formula; space group; functional; remark; result
RbNa5O3; P4/nmm; HSE06; -; theoretical direct gap E_g^dir 3.16 eV
LiCu4Br5; Imm2; HSE06; -; theoretical direct gap E_g^dir 2.55 eV
LiHf2N3; Cmcm; HSE06; -; "theoretical direct gap E_g^dir 1.56 eV; ρ 8.34 g/cm³"
NaSmO2; Cccm; HSE06; 4f levels left out; theoretical direct gap E_g^dir 5.41 eV
K2LiCrBr6; P-3m1; r2SCAN+rVV10; -; theoretical direct gap E_g^dir 2.30 eV
Cd3AsBr3; Pm; HSE06; -; theoretical direct gap E_g^dir 1.73 eV
CsTlIn2Te4; I422; HSEsol; -; "theoretical direct gap E_g^dir 2.30 eV; ρ 6.40 g/cm³; formation energy with respect to competing phases 15 meV atom⁻¹"
K4Nb2Mo3O16; Fmm2; r2SCAN; -; theoretical direct gap E_g^dir 2.42 eV
CsLiAuSCl; Pnma; HSE06; -; theoretical direct gap E_g^dir 3.39 eV
CuFeCl4; P-42c; r2SCAN+U+rVV10; -; theoretical direct gap E_g^dir 1.22 eV
RbAu3Se2; P-3m1; HSE06; -; theoretical direct gap E_g^dir 2.55 eV
RhAsP; P21/c; HSE06; -; theoretical direct gap E_g^dir 1.00 eV